DFT results

With r2SCAN+rVV10, we obtain for Ag1 Au2 Ge1 Te4 (space group #121) a plasma frequency ω_p of 3.03 eV, an rms electron group velocity at E_F of 4.48 ×10⁵ m/s, a ρ_0λ product of 27.0 ×10⁻¹⁶ Ω m², a minimum plasma energy ħω_p of 2.92 eV, an ω_p,max of 3.09 eV and a product of resistivity and electron mean free path along the most favourable axis of 25.5 ×10⁻¹⁶ Ω m². With DFT-HSE06, we obtain for Ga1 O4 Rh1 (space group #14) a computed minimum vertical gap between the valence and conduction bands of 0.99 eV. With DFT-r2SCAN, we obtain for Ca7CuPt2O12 (space group C2) a bulk/shear modulus ratio of 2.12, a longitudinal sound velocity v_L of 5.85 km/s, a S-wave velocity V_S of 3.15 km/s, an average elastic wave velocity v_m of 3.51 km/s, a Debye temperature θ_D of 450 K and a minimum phonon thermal conductivity of 1.3 W/(m K). Calculations on Rh1 Sn1 Te1 (space group #14) (T = 300 K) with DFT-r2SCAN yield a κ_L,a of 11 W/(m K), a κ_lat (b axis) of 12 W/(m K) and a phonon thermal conductivity parallel to c of 11 W/(m K). With optB88-vdW, we obtain for ordered Sn₀.₄Si₀.₂Ge₀.₄ (space group #160) (remark: doubtful: it includes the strain energy of another functional's geometry) a formation energy from the elements of 0.1 eV atom⁻¹. With DFT-r2SCAN, we obtain for As2 Ba3 P1 (space group #189) a directional harmonic mean hole mass ⟨1/m_h*⟩⁻¹ of 0.772 mₑ. With r2SCAN with HSE06 band edges, we obtain for Hᵢ in B6 Ba7 O18 Zr1 (space group #148) (at the chemical potential limit most favorable to the defect) a defect formation energy at mid-gap of 1.35 eV. With DFT-r2SCAN, we obtain for a largely disordered Mg₃Pt/HfO₂ stack, with 2 O/nm² at the interface (remark: a learned potential made the glass; this method failed its lab check) a metal gate effective work function of 3.424 eV. With r2SCAN+U, we obtain for Ga2 Mn1 O8 W1 (space group #65) a mean-field transition temperature T_MF of 17 K and a Weiss constant θ of -18 K. With DFT-r2SCAN, we obtain for Ga6 La1 Mg1 (space group #25) a lightness in the CIE L*a*b* color space of 88, a CIELAB a* (+ red, − green) of -1, a CIELAB b* (+ yellow, − blue) of 2 and a chroma C* of 2. With DFT-r2SCAN, we obtain for AcIrAsO (space group P4/nmm) a density of states at the Fermi energy of 0.30 per eV per atom. Calculations on Ag1 S2 Se6 Ta4 (space group #12) with r2SCAN+rVV10 yield an Ag-site V_zz of -2.96 ×10²¹ V/m², a η of the EFG at Ag of 0.01, a S-site V_zz of -1.79 ×10²¹ V/m², a η of the EFG at S of 0.22, a S quadrupolar coupling constant C_Q (absolute value) of 3.00 MHz and a highest NQR transition frequency for S of 1.51 MHz. With SevenNet-l3i5 (machine-learned potential), we obtain for Ta3Zr2CN4 (space group P3m1) a lowest optical-branch frequency at the BZ center (negative for an imaginary mode) of 60.77 cm⁻¹. With DFT-r2SCAN, we obtain for Ca3 Cs4 F12 Tl1 (space group #229) a mean Bader effective charge Q_B of Cs of 0.91 e, a mean Bader effective charge Q_B of Tl of 1.39 e, a mean Bader effective charge Q_B of Ca of 1.67 e and a mean Bader effective charge Q_B of F of -0.84 e. Calculations on V_Hg in ordered Hg₀.₅Cd₀.₅S (space group #31) (at the chemical potential limit most favorable to the defect) with r2SCAN+rVV10 with HSE06 band edges (remark: further charges may be stable) yield a defect formation energy at mid-gap of 1.81 eV. With DFT-PBEsol, we obtain for Al1 Hf1 O6 Sr2 (space group #225) (remark: without LO-TO splitting) a highest optical phonon frequency at Γ of 798 cm⁻¹. With DFT-r2SCAN, we obtain for PtCuAu2 (space group P4/mmm) a density of states at the Fermi energy of 0.48 per eV per atom. Calculations on C₂₀H₃₂Ag₂N₆O₆P₂ (space group #2) with r2SCAN+rVV10 yield a per-atom electron population of the occupied O(2p) states of 4.9, a VBM-referenced center of mass of the occupied O 2p partial DOS of -3.85 eV, a per-atom electron population of the occupied N(2p) states of 3.4, a VBM-referenced center of mass of the occupied N 2p partial DOS of -4.57 eV, a per-atom electron population of the occupied H(1s) states of 0.6 and a VBM-referenced center of mass of the occupied H 1s partial DOS of -6.19 eV. With r2SCAN+D4, we obtain for Cl2 Er2 Sb1 (space group #164) a shear modulus of elasticity of 18 GPa and a Young's modulus (Y) of 44 GPa. Calculations on Cs4K3Au3O2 (space group Immm) with DFT-r2SCAN yield a per-atom electron population of the occupied Cs(5p) states of 5.9, a VBM-referenced center of mass of the occupied Cs 5p partial DOS of -9.34 eV, a per-atom electron population of the occupied K(3p) states of 6.0, a VBM-referenced center of mass of the occupied K 3p partial DOS of -14.52 eV, a per-atom electron population of the occupied Au(5d) states of 10 and a VBM-referenced center of mass of the occupied Au 5d partial DOS of -3.54 eV. With r2SCAN+rVV10, we obtain for N₂H₄·H₂O (space group #152) a formation energy from the elements of -0.4 eV atom⁻¹. Calculations on Bi2 La1 Ni2 (space group #129) with DFT-r2SCAN yield a R(450 nm) of 41 %, a R(550 nm) of 47 %, a R(633 nm) of 51 % and a R(650 nm) of 51 %. Calculations on a Cu₃Mg/ZrO₂ stack with r2SCAN with HSE06 band edges (remark: a learned potential made the glass; doubtful) yield a φ_Bp of 4.321 eV. With r2SCAN+rVV10, we obtain for a 2D form of Cr1 F6 Ge2 (space group #2) (1 monolayer) a surface ionisation energy of 4.0 eV.